Formula & Space group & Case & Functional & Remark & Electronic thermal conductivity κ$_{e}$ in the paramagnetic state at 600 K from DMFT [W/m·K] \\
\hline
ThMnB$_{4}$ & Pbam & double counting: fixed, bands: r2scan, kelvin: 600 & r2SCAN+DMFT at 600 K with a fixed double counting & with mostly assumed scattering & 9.7 \\